First-principles data

BaMnF4 (Cmc21) was studied in r2SCAN+U+rVV10, where its cell volume equals 374.2 Å³ and its number of atoms in the cell equals 24.
Within DFT (PBEsol), BiTlS2 (R-3m) is found to have a volume of the conventional unit cell (hexagonal axes, 12 atoms) of 313.6 Å³ and a volume per atom of 26.14 Å³.
Within DFT-LDA, Sr2SiGeS6 (Fm-3m) is found to have a unit-cell volume of 822.2 Å³ and a number of formula units Z of 4.
Within DFT (PBEsol), KLiTa2O6 (R3) is found to have a unit cell volume (hexagonal axes, 30 atoms) of 369.4 Å³.
Within DFT-LDA, Cs3RbCu2P2 (Pm) is found to have a volume of the unit cell of 232.5 Å³ and a number of atoms in the cell of 8.
Within DFT (PBE), AlIn2ScO6 (R3) is found to have a unit cell volume (hexagonal axes, Z = 3) of 348.3 Å³ and a volume per atom of 11.61 Å³.
Sn2CTe6 (C222) was studied in DFT (PBE), where its volume of the conventional unit cell (18 atoms) equals 806.8 Å³.
SrGa2 (P6/mmm) was studied in DFT (PBE), where its conventional cell volume (3 atoms) equals 79.76 Å³.
Within DFT (PBEsol), spinel Ga2ZnO4 (Fd-3m) is found to have a volume of the conventional unit cell of 582.6 Å³ and a number of formula units Z of 8.
Within WC, ordered Li3As0.5P0.5 (P-6m2) is found to have a volume of the conventional unit cell (8 atoms) of 124.9 Å³.
MoI2 (Cmce) was studied in r2SCANh, where its cell volume equals 2723 Å³ and its number of atoms in the cell equals 72.
RuCoVSi (F-43m) was studied in r2SCAN meta-GGA, where its conventional cell volume equals 194.9 Å³, its number of atoms in the cell equals 16 and its volume per atom equals 12.18 Å³.
PbSb2Te4 (I-4m2) was studied in SevenNet-0 (machine-learned potential), where its cell volume V (Z = 2) equals 510.8 Å³.
Sc2HgSe4 (P-3m1) was studied in r2SCAN+rVV10, where its unit cell volume equals 368.6 Å³ and its number of atoms in the cell equals 14.
VGaO4 (Cmmm) was studied in CHGNet 0.3.0 (machine-learned potential), where its unit cell volume equals 123.2 Å³ and its number of atoms in the cell equals 12.
Within DFT (PBEsol), SnTiBa2O6 (Fm-3m) is found to have a cell volume V of 530.3 Å³ and a number of formula units Z of 4.